Simulation summary

| Crystal | Symmetry | System | Method | Remark | Result |
|---|---|---|---|---|---|
| La2CuZnSi2 (lanthanum copper zinc silicide) | P-6m2 | - | GGA-PBEsol | - | density of states within about 0.2 eV of the Fermi level 0.881 states/eV per atom; shear modulus (Hill average) 46.52 GPa; Young's modulus (Hill average) 117.9 GPa; elastic constant C11 162.1 GPa; elastic constant C12 50.21 GPa; elastic constant C13 60.84 GPa |
| Ca2ScO3 (calcium scandium oxide) | - | (001) film, ≈10-Å-thick layer, film plane {110} in the underlying cubic frame, outermost Ca exchanged for Sr | r²SCAN | - | density of states within about 0.2 eV of the Fermi level 0.230 states/eV per atom |
| B2 yttrium monophosphide | - | - | DFT-LDA | - | density of states within about 0.2 eV of the Fermi level 0.492 states/eV per atom |
| CaZrSb (calcium zirconium antimonide) | P4/nmm | - | HSE | - | density of states within about 0.2 eV of the Fermi level 0.243 states/eV per atom |
| Cr3Ge (chromium germanide) | Pm-3n | -0.5% strain applied along the [111] axis | DFT-LDA | - | density of states within about 0.2 eV of the Fermi level 0.749 states/eV per atom |
| V5Cr4Ni intermetallic | P4/mmm | - | GGA-PBEsol | - | density of states within about 0.2 eV of the Fermi level 1.038 states/eV per atom |
| Rh3Ag2Sb (rhodium silver antimonide) | P-3m1 | - | r²SCAN | - | density of states within about 0.2 eV of the Fermi level 0.816 states/eV per atom |
| NbRh3 intermetallic | P6_3/mmc | - | HISS+SOC | - | density of states within about 0.2 eV of the Fermi level 0.447 states/eV per atom |
| Ta2Ti3C2N3 | P-6m2 | - | vdW-DF-cx | - | density of states within about 0.2 eV of the Fermi level 0.750 states/eV per atom; spin polarisation near the Fermi level -1.07 %; largest spin moment on one atom 0.201 μB |
| Nb4CN3 | Pm | - | GGA-PBEsol | - | density of states within about 0.2 eV of the Fermi level 0.442 states/eV per atom; shear modulus (Hill average) 67.72 GPa; Young's modulus (Hill average) 188.1 GPa; Poisson's ratio (Hill average) 0.389; longitudinal speed of sound in a polycrystal 7.018 km/s; transverse speed of sound in a polycrystal 2.997 km/s |
| Ti5WMn4 | P4/mmm | at 8 GPa | TASK | - | density of states within about 0.2 eV of the Fermi level 0.996 states/eV per atom |
| NbRu2 intermetallic | P6_3/mmc | - | HSE | - | density of states within about 0.2 eV of the Fermi level 0.738 states/eV per atom |
| HfPtSe3Te | P3m1 | biaxially strained by +1.5% in the (0001) plane, cell otherwise fixed | rVV10 | - | density of states within about 0.2 eV of the Fermi level 0.168 states/eV per atom; energy relative to the unstrained cell 5.033 meV/atom; mean in-plane stress, positive in tension 2.063 GPa |
| SrLaAu2P2 (strontium lanthanum gold phosphide) | P-3m1 | constrained to the SrLaPt2P2 lattice | HSE | - | density of states within about 0.2 eV of the Fermi level 0.284 states/eV per atom |
| V2Fe | P-3m1 | on the lattice of V2Ru | DFT-LDA | - | density of states within about 0.2 eV of the Fermi level 0.777 states/eV per atom |
| LiCuH (lithium copper hydride) | P4/mmm | - | GGA-PBEsol | - | density of states within about 0.2 eV of the Fermi level 0.231 states/eV per atom; mean Fermi velocity 8.223 10⁵ m/s; shear modulus (Hill average) 33.33 GPa; Young's modulus (Hill average) 86.27 GPa; elastic constant C11 144.6 GPa; elastic constant C12 81.44 GPa |
| h-zirconium ruthenium phosphide | - | (11-20) plane strained biaxially by -0.5% | GGA-PBEsol | doubtful: the average over energy may be far from the value at the Fermi level itself, and can even change the other way | density of states within about 0.2 eV of the Fermi level 0.629 states/eV per atom |
| PuGa2 intermetallic | P6/mmm | - | GGA-PBEsol | - | density of states within about 0.2 eV of the Fermi level 2.082 states/eV per atom; mean Fermi velocity 1.393 10⁵ m/s; spin polarisation near the Fermi level 70.15 %; largest spin moment on one atom 5.218 μB |
| Ti2AgH2 (titanium silver hydride) | I4/mmm | - | GGA-PBEsol | - | density of states within about 0.2 eV of the Fermi level 0.679 states/eV per atom |
| TaNbMo2 | Pmmm | - | r²SCAN | - | density of states within about 0.2 eV of the Fermi level 0.662 states/eV per atom; mean Fermi velocity 6.927 10⁵ m/s |
| Co3Ag4Cu | P2/m | +1.5% biaxial strain in the (001) plane | GGA-PBEsol | - | density of states within about 0.2 eV of the Fermi level 0.934 states/eV per atom; spin polarisation near the Fermi level -64.26 %; largest spin moment on one atom 1.776 μB; energy relative to the unstrained cell 4.849 meV/atom; mean in-plane stress, positive in tension 3.557 GPa |
| ZrTi2Mn intermetallic | P4/mmm | (1 1 0) surface, 8.5 Å thick film | HSE | - | density of states within about 0.2 eV of the Fermi level 0.729 states/eV per atom |
| Ti3Pt4 intermetallic | I4/mmm | constrained to the Ti3Cu4 lattice | rMS-RPBEl | - | density of states within about 0.2 eV of the Fermi level 0.750 states/eV per atom |
| Rh2Ga2Sn intermetallic | P-3m1 | - | HSE12 | - | density of states within about 0.2 eV of the Fermi level 0.308 states/eV per atom |
| Co3CuAl4 intermetallic | P4/mmm | - | GGA-PBEsol | - | density of states within about 0.2 eV of the Fermi level 0.378 states/eV per atom; shear modulus (Hill average) 105.2 GPa; Young's modulus (Hill average) 262.7 GPa; elastic constant C11 287.5 GPa; elastic constant C12 120.1 GPa; elastic constant C13 129.0 GPa |
| BaGa2Ge2 (barium gallium germanide) | I4/mmm | constrained to the BaSn2Ge2 lattice | DFT-LDA | - | density of states within about 0.2 eV of the Fermi level 0.602 states/eV per atom |
| CuAgHgSnSe2Te2 | C2 | +0.8% biaxial strain in the (010) plane | DFT-LDA | - | density of states within about 0.2 eV of the Fermi level 0.108 states/eV per atom |
| VB (vanadium monoboride) | Pnma | constrained to the MnB lattice | GGA-PBEsol | - | density of states within about 0.2 eV of the Fermi level 0.225 states/eV per atom |
| L12 TiAl3 | Pm-3m | -0.75% biaxial strain in the (001) plane | rSCAN | - | density of states within about 0.2 eV of the Fermi level 0.546 states/eV per atom; mean Fermi velocity 5.412 10⁵ m/s; energy relative to the unstrained cell 1.501 meV/atom; mean in-plane stress, positive in tension -1.864 GPa |
| BaSrScTiO6 | F-43m | - | HSE | - | density of states within about 0.2 eV of the Fermi level 0.452 states/eV per atom; shear modulus (Hill average) 87.13 GPa; Young's modulus (Hill average) 220.5 GPa; elastic constant C11 285.4 GPa; elastic constant C12 92.46 GPa; elastic constant C44 81.42 GPa |
| Au4In2SnSb (gold indium tin antimonide) | I4/mmm | (1 0 0) surface, 5.6 Å thick film | HSE | doubtful | density of states within about 0.2 eV of the Fermi level 0.314 states/eV per atom |
| MoCu5 intermetallic | P-62m | - | MS-B86bl | - | density of states within about 0.2 eV of the Fermi level 0.503 states/eV per atom |